GGA-PBEsol run on C40 chromium disilicide finished: volume of the conventional unit cell (9 atoms) = 104.3 Å³
GGA-PBEsol run on monoclinic Nb2Se5 [C2/m, #12] finished: unit cell volume (Z = 2) = 392.2 Å³
PBE+D4 run on orthorhombic Cd2Ca2AsPCl2 [Pmm2, #25] finished: volume of the conventional unit cell = 222.5 Å³, number of atoms in the cell = 8, volume per atom = 27.82 Å³
GGA-PBEsol run on Mg3ZrTi2Pd6 [Immm] finished: volume of the conventional unit cell = 381.6 Å³, number of formula units Z = 2
r²SCAN run on orthorhombic BaSr2RhO5 [Immm, #71] finished: unit cell volume = 271.4 Å³, number of atoms in the cell = 18
SevenNet-l3i5 (machine-learned potential) run on monoclinic strontium superoxide [C2/c, #15] finished: volume of the conventional unit cell = 256.6 Å³, number of atoms in the cell = 20
GGA-PBE run on tetragonal LaIr2Ga2 [P4/nmm, #129] finished: unit cell volume = 193.0 Å³, number of formula units Z = 2
r2SCAN+rVV10 run on C7H4BrN3O2 [P21/c] finished: cell volume (68 atoms) = 785.4 Å³
r²SCAN run on orthorhombic calcium thiosilicate [Ama2, #40] finished: conventional cell volume (28 atoms) = 635.9 Å³
GGA-PBE run on ReO3-type aluminum fluoride finished: volume of the conventional unit cell = 48.21 Å³, number of formula units Z = 1
MACE-MPA-0 (machine-learned potential) run on cubic TiNbNi4 [F-43m, #216] finished: volume of the unit cell = 309.8 Å³, number of formula units Z = 4
TM run on orthorhombic HfRhSi [Pnma, #62] finished: unit cell volume = 185.2 Å³, number of formula units Z = 4, volume per atom = 15.44 Å³
PET-OMat-S (machine-learned potential) run on tetragonal MoGaO4 [I41md, #109] finished: conventional cell volume = 263.6 Å³, number of formula units Z = 4, volume per atom = 10.98 Å³
r2SCAN+rVV10 run on monoclinic rubidium tin trichloride [P21/m, #11] finished: unit-cell volume (Z = 2) = 314.8 Å³
PBEsol+U run on PbMgS2 [P3m1] finished: unit-cell volume (4 atoms) = 111.0 Å³
r²SCAN run on hexagonal TaNi6Al [P-6m2, #187] finished: unit cell volume (Z = 1) = 91.84 Å³